When hexagonal CsK2P in P63mc is calculated with DFT-r2SCAN, the magnetic moment is 0.00 μB/formula unit. When orthorhombic EuTaO2N in Pmma is calculated with DFT-r2SCAN, the total spin moment is 6.96 μB per formula unit. We ran r²SCAN+rVV10 on orthorhombic BaYAgTe3 in Cmcm and found that its net magnetic moment is 0.00 μB per formula unit. When ScAlO3 perovskite in Pnma is calculated with DFT-r2SCAN, the total spin moment per formula unit is 0.00 μB.